Calculated properties

FeAg₂ (No. 62)
functional: PBEsol
unit cell volume: 181.5 Å³
number of formula units Z: 4

VC (No. 194)
functional: r²SCAN+rVV10
volume of the conventional unit cell: 142.9 Å³
number of atoms in the cell: 16
volume per atom: 8.930 Å³

In₂AlP₂As (No. 8)
functional: PBE
cell volume: 608.6 Å³
number of atoms in the cell: 24

ordered Cs₀.₂₅Rb₀.₇₅HSe (No. 1)
functional: HSE06
volume of the unit cell (12 atoms): 377.6 Å³

InGaNSb (Pmn21)
functional: PBEsol
unit-cell volume: 167.4 Å³
number of atoms in the cell: 8
volume per atom: 20.92 Å³

LaCd3 (Cmcm)
functional: r2SCAN
volume of the unit cell (16 atoms): 409.0 Å³

rhombohedral BiAlO₃
functional: r2SCAN
unit cell volume (hexagonal axes, Z = 6): 333.3 Å³

CsNpBS₄ (No. 11)
functional: r2SCAN
volume of the unit cell (14 atoms): 343.3 Å³

Nb2MoIr (P4/mmm)
functional: PET-MAD-S 1.6 (machine-learned potential)
volume of the unit cell: 65.84 Å³
number of atoms in the cell: 4

GdNi₅ (No. 191)
functional: r2SCAN
cell volume: 80.10 Å³
number of atoms in the cell: 6

WO2Se (P4/mmm)
functional: PET-OMat-S (machine-learned potential)
unit cell volume: 74.65 Å³
number of formula units Z: 1

Ti₃V₃MoCo (No. 146)
functional: r²SCAN+rVV10
unit-cell volume (hexagonal axes, Z = 3): 340.9 Å³
volume per atom: 14.20 Å³

CuAu₃ (No. 59)
functional: r2SCAN
unit cell volume: 129.3 Å³
number of atoms in the cell: 8
volume per atom: 16.16 Å³

cubic CoSe₂ (No. 205)
functional: r²SCAN+D4
unit cell volume: 200.8 Å³
number of atoms in the cell: 12

LaYMn2Al6 (Fm-3m)
functional: MACE-MPA-0 (machine-learned potential)
conventional cell volume: 765.0 Å³
number of formula units Z: 4

Pd4AgAu2 (C2/c)
functional: EAM (force field)
unit cell volume (28 atoms): 437.0 Å³

FeRh₄PtGa₂ (No. 123)
functional: PET-OMat-S (machine-learned potential)
unit-cell volume (Z = 1): 110.9 Å³

HoN (Fm-3m)
functional: vdW-DF3-opt2
unit cell volume: 113.5 Å³
number of atoms in the cell: 8

WNbO₄ (No. 109)
functional: PBEsol
conventional cell volume (Z = 4): 271.4 Å³
volume per atom: 11.31 Å³

CuAlO₂ (No. 99)
functional: LDA
unit cell volume: 40.50 Å³
number of formula units Z: 1

MgHfAs₂ (No. 166)
functional: PET-OMAD-S (machine-learned potential)
unit cell volume (hexagonal axes): 241.4 Å³
number of atoms in the cell: 12

L10 PdPt (No. 123)
functional: PBEsol
unit cell volume: 29.47 Å³
number of atoms in the cell: 2

Hg6MgS2Se5 (R3m)
functional: vdW-DF2
volume of the unit cell (hexagonal axes, 42 atoms): 1340 Å³

TaW7 (Immm)
functional: EAM (force field)
volume of the unit cell: 257.0 Å³
number of atoms in the cell: 16
volume per atom: 16.06 Å³